DFT results

At the r2SCAN+rVV10 shifted to the HSE06 gap level, CsKCuSb (Cmcm, orthorhombic) shows a refractive index n (λ → ∞) of 2.55, an optical permittivity ε_opt of 6.49, a n at 589 nm of 3.19, a Δn(λ → ∞) of 0.301, an optical anisotropy Δn (589 nm) of 1.061 and a lowest photon energy with direct absorption coefficient α_dir ≥ 1 μm⁻¹ of 2.10 eV. At the r2SCAN+U shifted to the HSE06 gap level, IrV3O9 (C2/c, monoclinic) shows a refractive index n (λ → ∞) of 2.56, an optical permittivity ε_opt of 6.56, a n at 589 nm of 3.15, a Δn(λ → ∞) of 0.098, an optical anisotropy Δn (589 nm) of 0.198 and a lowest photon energy with direct absorption coefficient α_dir ≥ 1 μm⁻¹ of 1.76 eV.